ScSiTe<sub>3</sub> (P-31m, #162) was studied in r²SCAN with spin–orbit coupling (remark: The undoped crystal's own electrons and holes change the coefficient by 10 μV/K or more up to 10¹⁸ per cm³ at 600 K and up to 10¹⁹ at 900 K, and the second set's often at heavier doping and lower temperature too. Those values hang on the gap, and on giving electrons and holes the same relaxation time. r2SCAN usually makes a gap too narrow. HSE06 gives these bands a gap of 0.97 eV), where its intrinsic thermopower at 300 K with a scattering rate proportional to the density of states equals 780 μV K⁻¹, its intrinsic thermopower at 600 K with a scattering rate proportional to the density of states equals 387 μV K⁻¹ and its intrinsic thermopower at 900 K with a scattering rate proportional to the density of states equals 241 μV K⁻¹.
Sr2CaP2 (Cmc21) was studied in r²SCAN with spin–orbit coupling, where its intrinsic thermopower at 900 K with a scattering rate proportional to the density of states equals -830 μV K⁻¹.